Calculated properties

We ran GGA-PBEsol on II-Nb2Ni4O9 and found that its volume of the unit cell (Z = 4) is 613.8 Å³.
When ZrSiAs (P4/nmm) is calculated with GGA-PBEsol, the unit cell volume (6 atoms) is 105.9 Å³ and the volume per atom is 17.65 Å³.
We ran BEEF-vdW on Al7Ir (Cmmm) and found that its cell volume (16 atoms) is 245.3 Å³ and its volume per atom is 15.33 Å³.
We ran r2SCAN+rVV10 on hafnium tungstate (P-31c) and found that its cell volume is 995.9 Å³ and its number of atoms in the cell is 66.
When monazite-type CaSeO4 (P21/c) is calculated with r²SCAN, the cell volume is 314.4 Å³ and the number of formula units Z is 4.
When paraelectric lithium metaniobate (R-3c) is calculated with GGA-PBEsol, the conventional cell volume (hexagonal axes) is 317.6 Å³ and the number of atoms in the cell is 30.
We ran r²SCAN on Al5As3P2 (I-4m2) and found that its volume of the unit cell is 438.4 Å³, its number of formula units Z is 2 and its volume per atom is 21.92 Å³.
When CuS (P63mc) is calculated with TM, the unit cell volume (Z = 2) is 67.66 Å³.